Calculated properties

1. La₅RuBi₂ (space group Pnma): r²SCAN+rVV10 electrons per atom (filled shells, Bi 6s) 1.6, band centre from the Fermi level (filled shells, Bi 6s) -10.98 eV, electrons per atom (filled shells, Bi 6p) 3.6, band centre from the Fermi level (filled shells, Bi 6p) -2.56 eV
2. Ni₅Pt₂Cu (space group I4/mmm): r2SCAN field gradient Vzz (Cu) 1.12 ×10²¹ V/m², field gradient's asymmetry (Cu) 0.00, quadrupole coupling size (Cu) 5.95 MHz, highest NQR line (Cu) 2.98 MHz
3. Ta₄Si (space group C2/m): r2SCAN formation energy -0.30 eV per atom
4. cubic Ge(110)/tetragonal AlGaAs₂(100) [zincblende (110)] heterojunction: HSE06 (remark: not checked against measurements) valence offset (film less substrate) 0.93 eV, conduction offset (film less substrate) -0.12 eV
5. Ni₃Al₂Si₃(100) (space group Pmmn), nonmagnetic calculation: r2SCAN work function 4.87 eV
6. SnZr₂S₃Se₃ (space group P3m1): MACE-MPA-0+D3(BJ) (machine-learned potential) lowest optical phonon at the zone centre (negative if imaginary) 19.44 cm⁻¹
7. amorphous Ta64Hf27Si9 oxide: r²SCAN+rVV10 (remark: a learned potential made the glass) density 7.658 g/cm³, Young's modulus 104.984 GPa, mean coordination of the cations 5.690, mean bond length 1.982 Å, formation energy -3.188 eV/atom
8. BaNb₈O₁₄ (space group Pbam), calculated at 300 K: r2SCAN lattice thermal conductivity (a) 5.4 W/(m K), lattice thermal conductivity (b) 6.3 W/(m K), lattice thermal conductivity (c) 7.9 W/(m K)
9. α-CaF₂(111) on tetragonal Cu₂S(102): r²SCAN+rVV10 work of separation 0.60 J/m², shortest distance across 2.12 Å, interface dipole -0.92 eV
10. Mg5SeS4 (space group I4/mmm): r2SCAN density 3.00 g/cm³, energy above competing phases 13 meV/atom, cohesive energy 3.91 eV/atom
11. WO₃ (tungsten trioxide) (space group Pm): r2SCAN electron density of states mass 8.2 m_e, effective density of conduction states at 300 K 5.9e+20 per cm³, distance to the next conduction band 0.07 eV, hole mass 5.0 m_e, hole density of states mass 8.6 m_e, effective density of valence states at 300 K 6.3e+20 per cm³
12. TlBaCrCl₆ (space group P3̄1c): r²SCAN+U+rVV10 mean Bader basin volume (Tl) 32.5 Å³, mean Bader basin volume (Ba) 29.2 Å³, mean Bader basin volume (Cr) 9.2 Å³, mean Bader basin volume (Cl) 32.1 Å³
13. VZr₃Ti₂N₆ (space group P3̄m1), lattice parameters set to HfZr₃Ti₂N₆ values: vdW-DF-cx density of states within about 0.4 eV of the Fermi level 0.518 states/eV per atom
14. NbTi₅C₆ (space group P3̄m1): AM05 (remark: doubtful: it includes the strain energy of another functional's geometry) formation energy -0.82 eV per atom
15. Co₅Ni₃ (space group Cmmm): r²SCAN+SOC spin magnetisation 1.56 T
16. Hf4AuC2As (space group P-6m2): r2SCAN states at the Fermi level 0.41 per eV per atom
17. PbCrAsO₆ (space group P312): r²SCAN+U shifted to the HSE06 gap computed onset above band gap 0.05 eV, onset of direct absorption at 10 per μm 1.49 eV, direct absorption at 589 nm 30 per μm, efficiency of an ideal solar cell 0.5 μm thick by direct absorption 29.7 %
18. KMnGa₂(PO₄)₃·2H₂O (space group C2/c): HSE06 computed least direct gap 4.82 eV
19. WMo2Al (space group P42/mmc): r2SCAN lattice constant a 4.933 Å, lattice constant c 4.997 Å, density 11.00 g/cm³, mean distance to the nearest neighbour 2.546 Å
20. FeCO₃ (iron carbonate) (space group C2/c): r²SCAN+U electron mass (along b) 1.8 m_e, electron mass (at 27° from c) 5.4 m_e, electron mass (at 27° from the normal to the bc plane) 9.7 m_e
21. TiAuAl (space group F4̄3m), calculated at 600 K: r2SCAN frequency below which heat is carried (50%) 61 cm-1, frequency below which heat is carried (90%) 214 cm-1
22. TlH₂I (space group Pmmn): r²SCAN+rVV10 hole density of states mass 3.0 m_e, effective density of valence states at 300 K 1.3e+20 per cm³, distance to the next valence band 0.00 eV
23. La3Pt4Zn4 (space group Immm): r2SCAN rms displacement along one axis at 298 K (La) 0.101 Å, rms displacement along one axis at 298 K (Pt) 0.101 Å, rms displacement along one axis at 298 K (Zn) 0.111 Å
24. ScPdAg (space group Cmcm): PBEsol lowest optical phonon at the zone centre (negative if imaginary) 60.28 cm⁻¹
25. MgCoRh₂N (space group P4/mmm): r2SCAN interband ε2 (3 eV) 8.5, interband ε2 (5 eV) 6.5
26. HfZr₂Ni₃PdAs₄ (space group Pm): r2SCAN nearest neighbours (Ni–As) 2.35 Å, nearest neighbours (Pd–As) 2.50 Å, nearest neighbours (Zr–As) 2.61 Å, nearest neighbours (Hf–As) 2.73 Å
27. Pt(001)/Al₂SiO₅(001) interface: r²SCAN+rVV10 (remark: this method failed a lab check: a work of adhesion's change between two substrates) work of separation 1.03 J/m², work of adhesion (at most twice the metal's surface energy) 1.03 J/m², contact angle 126 degrees
28. TlFeH₆ (space group R3̄): r2SCAN (remark: not the ground state) density of states within about 0.2 eV of the Fermi level 0.423 states/eV per atom, spin polarisation near the Fermi level -73.36 %, largest spin moment on one atom 2.201 μB
29. SrCaP4 (space group C2), at 1 GPa: PBEsol volume 20.8 Å³ per atom
30. a-Al–Mg–O (28.6 at.% Al, 14.3 at.% Mg and 57.1 at.% O), silver in an interstitial position: HSE06 (remark: this method failed its lab check; a learned potential made the glass) standard deviation over sites of the transition level above valence band (+2/+1) 0.31 eV, standard deviation over sites of the transition level above valence band (+1/0) 0.59 eV, standard deviation over sites of the transition level above valence band (0/-1) 0.33 eV, standard deviation over sites of the transition level above valence band (+1/-1) 0.42 eV
31. TlAgTcBr₆ (space group P312): r²SCAN+rVV10 mean Bader charge (Tl) 0.72 e, mean Bader charge (Ag) 0.54 e, mean Bader charge (Tc) 1.42 e, mean Bader charge (Br) -0.45 e
32. MgLa₂Si₂ (space group P4/mbm), calcium replacing lanthanum, 1/12 substitution: r2SCAN density of states within about 0.4 eV of the Fermi level 0.388 states/eV per atom